DFT results

MACE-MPA-0 (a learned potential that was trained on PBE), at its own relaxed structure and not DFT's predicts that zvyagintsevite (Pd3Pb) has a cell volume (Z = 1) of 69.92 Å³.
DFT (PBEsol) predicts that Ni2CuAl2 (space group No. 156) has a cell volume V (Z = 1) of 64.91 Å³ and a volume per atom of 12.98 Å³.